| Formula | Space group | Functional | Unit-cell volume (8 atoms) [Å³] |
|---|---|---|---|
| orthorhombic Ag3Cu3SnSb | Pmm2 | GGA-PBE | 139.3 |